Simulation summary

At the r²SCAN level, half-Heusler TbNiSb (F-43m, No. 216) shows a formation energy of -1.01 eV/atom.
At the r²SCAN+rVV10 level, single-layer arsenene in contact with Mo(110) shows a unrelaxed work of separation of 1.96 J/m², a spacing of 2.38 Å, a work function of the contact of 4.74 eV and a change of vacuum level on adding the sheet of -0.212 eV.
At the r²SCAN level, a neutral vacant lanthanum site in a sheet of LaH2Cl (cell size N_atoms = 72) shows a height between the outermost atoms of 7.216 Å.
According to r²SCAN, La3Pt4Sb4 (Immm, No. 71) has a colour CIELAB (L*) of 72, a colour CIELAB (a*) of 2, a colour CIELAB (b*) of 2 and a colour CIELAB (C*) of 3.
According to HSE06, substitutional copper on the tantalum site in a-TaO (atomic ratio Ta:O = 28.6:71.4) (average over sites) (remark: this method missed its lab check; a learned potential made the glass) has a vertical level above valence band (charge -3 to -2) of 0.50 eV, a vertical level below conduction band (charge -3 to -2) of 4.38 eV, a vertical level above valence band (charge -4 to -3) of 2.92 eV and a vertical level below conduction band (charge -4 to -3) of 1.96 eV.
At the HSE06 level, C4H7NO6P2S2 (P-1) shows a calculated least direct gap of 3.97 eV and a calculated band gap with spin-orbit coupling of 3.87 eV.
At the r²SCAN+rVV10 shifted to the HSE06 gap level, Ba6RhN2Cl3 (C2/m, No. 12) shows a calculated onset above band gap of 0.09 eV, an onset of direct absorption at 10 per μm of 2.35 eV, a direct absorption at 589 nm of 9.6 per μm and an efficiency of an ideal solar cell 0.5 μm thick by direct absorption of 22.5 %.
At the r²SCAN level, CdZnTe2(001) contacted by NbRh shows an interface energy of 0.74 J/m².
At the r²SCAN level, Sr2CdUO6 (P21/c) (at 300 K) shows a lattice thermal conductivity (a) of 2.8 W/(m K), a lattice thermal conductivity (b) of 2.6 W/(m K) and a lattice thermal conductivity (c) of 2.7 W/(m K).
According to HSE06 + SOC, electrons as charge carriers in Sr3Ge2N2 (P2_1/m, No. 11) has a highest power factor over relaxation time (300 K) of 0.082 ×10¹⁰ W/(m K² s), a highest power factor over relaxation time (600 K) of 0.36 ×10¹⁰ W/(m K² s) and a highest power factor over relaxation time (900 K) of 0.90 ×10¹⁰ W/(m K² s).
According to r²SCAN, a (31-1)-oriented Pb2(SO4)F2 surface (C2/c, No. 15) (terminated by O (out of PbOF) over PbF (out of PbOF) and S) has a tensile surface stress averaged over directions of 0.2 N/m.
At the r²SCAN level, Al2CO (Pna2_1, No. 33) shows a largest Pockels coefficient of 2.18 pm/V, a largest n3r of 25.0 pm/V and a largest n3r over the permittivity along the field of 2.17 pm/V.
At the r²SCAN level, ScRuAl (Pnma, No. 62) shows a states at the Fermi level per eV per atom of its element (Sc 3d) of 0.50, a states at the Fermi level per eV per atom of its element (Ru 4d) of 0.56 and a states at the Fermi level per eV per atom of its element (Al 3p) of 0.44.
At the r²SCAN level, Y2Ni2Al (C2/c) shows a resistivity times mean free path along worst axis of 21.0 ×10⁻¹⁶ Ω m².
At the r²SCAN level, GeIrTe (P2_1, No. 4) shows an energy above hull of 97 meV/atom, a cohesive energy of 4.78 eV/atom, a density of 10.71 g/cm³ and a formation energy with spin-orbit coupling of -0.336 eV/atom.
At the r²SCAN+rVV10 level, amorphous hafnium yttrium lanthanum oxide (Y/(Hf+Y+La) = 0.1, La/(Hf+Y+La) = 0.08) (remark: a learned potential made the glass) shows a density of 8.81 g/cm³.